Calculated properties

## Ta2Ni3S8 in Pbam, temperature: 300, mass of: S, mass: 79.0
Boltzmann equation in r²SCAN, with S's mass set to 79 results
Tr(κph)/3 at room temperature from the phonon Boltzmann equation at the r2SCAN level, with one atomic species assigned a different mass: 11.12 W/m·K
largest principal value of the r2SCAN BTE lattice thermal conductivity tensor at room temperature with the mass of one element artificially altered: 25.58 W/m·K
smallest principal component of the lattice thermal conductivity tensor at room temperature from the Boltzmann transport equation with r²SCAN and a modified mass for one element: 3.40 W/m·K
κL,max/κL,min at room temperature (r²SCAN, BTE, mass of one element modified): 7.52
direction-averaged κL at room temperature without isotope scattering (r2SCAN phonon BTE, modified atomic mass for one element): 11.31 W/m·K
mean phonon Γ/ω at room temperature (r2SCAN BTE, atomic mass of one species altered): 0.64 %